1. Ca1 Cs1 Te3 Y1(001) (space group P2<sub>1</sub>/m): r2SCAN+rVV10 surface ionization potential (semilocal DFT) 1.79 eV, surface electron affinity (semilocal DFT) 0.18 eV
2. Al5 Zn2 Zr1 (space group I4/mmm): DFT (r2SCAN) average partial charge on zirconium by Bader partitioning 0.82 e, average partial charge on zinc by Bader partitioning -0.49 e, average partial charge on aluminum by Bader partitioning 0.03 e
3. Sr4V4O11 (space group C2/m), (010) surface: DFT (r2SCAN) work function φ 3.16 eV
4. Rh5 Ru1 (space group P4/mmm): DFT (r2SCAN) CIELAB lightness L* 92, colour parameter a* 0.00, colour coordinate b* 3, chroma in the CIE L*a*b* colour space 3
5. Sr3As4 (space group Fdd2), electrons: r2SCAN with spin–orbit coupling (remark: The undoped crystal's own electrons and holes change the coefficient by 10 μV/K or more up to 10¹⁹ per cm³ at 900 K, and the second set's often at heavier doping and lower temperature too. Those values hang on the gap, and on giving electrons and holes the same relaxation time. r2SCAN usually makes a gap too narrow. HSE06 gives these bands a gap of 1.12 eV) Seebeck coefficient S at T = 300 K and doping concentration 1e+18 cm⁻³ -476 uV/K, Seebeck coefficient S at T = 300 K and doping concentration 1e+19 cm⁻³ -290 uV/K, Seebeck coefficient S at T = 300 K and doping concentration 1e+20 cm⁻³ -138 uV/K, Seebeck coefficient S at T = 300 K and doping concentration 1e+21 cm⁻³ -42 uV/K
6. Cs1 I8 In2 K1 (space group R-3): r2SCAN+rVV10 DOS effective mass m<sub>d</sub>* of the conduction band 0.65 m_e, effective density of states at the conduction band edge at 300 K 1.3e+19 per cm³, energy separation between the two lowest conduction bands 0.26 eV, valence-band hole effective mass 3.7 m_e, density-of-states mass m<sub>d</sub>* for holes 6.6 m_e, hole effective density of states (Nv) at 300 K 4.2e+20 per cm³
7. Cu10 La1 Y1 (space group Pmmm): DFT (r2SCAN) Fermi-level density of states 0.52 per eV per atom
8. film of YF<sub>3</sub>(010) on cubic C(110): r2SCAN+rVV10 shortest film–substrate distance 2.68 Å
9. Au2 Ca8 Rh1 (space group C2/m): DFT (r2SCAN) average Bader volume of Ca 23.4 Å³, average Bader volume of Rh 53.7 Å³, average Bader volume of Au 57.2 Å³
10. Ge1 Pt1 Sm1 (space group Pnma): r2SCAN with the coupling to phonons electronic specific heat coefficient γ calculated with r2SCAN 5.16 mJ/(mol K²)
11. Al7 Au2 Ba3 (space group R-3m): DFT (r2SCAN) plasma frequency 4.28 eV, v<sub>F</sub>,rms 5.95 ×10⁵ m/s, ρ<sub>0λ</sub> product 16.9 ×10⁻¹⁶ Ω m², lowest Drude plasma frequency 4.19 eV, ω<sub>p</sub>,max 4.33 eV, ρλ product along the best axis 16.8 ×10⁻¹⁶ Ω m²
12. Br5 Fr4 Na1 (space group I4): r2SCAN+rVV10 shortest Na–Br bond length 2.91 Å, shortest Fr–Br bond length 3.53 Å
13. ScZr2NiCu2In3 (space group Amm2): DFT (r2SCAN) bulk modulus B 116 GPa
14. In1 O6 Y3 (space group R-3), H in an interstitial position: hybrid DFT (HSE06) (+1/-1) charge transition level above the VBM 3.71 eV, (+1/-1) charge transition level below the CBM 1.49 eV
15. K5 Na1 P2 (space group P3m1): DFT (PBEsol) formation enthalpy -0.23 eV atom⁻¹
16. Au1 Pd8 Sb2 (space group Cm): DFT (r2SCAN) Fermi-level DOS projected onto Pd 4d orbitals (per eV per Pd atom) 0.35, Fermi-level DOS projected onto Au 5d orbitals (per eV per Au atom) 0.16, Fermi-level DOS projected onto Sb 5s orbitals (per eV per Sb atom) 0.080, Fermi-level DOS projected onto Sb 5p orbitals (per eV per Sb atom) 0.50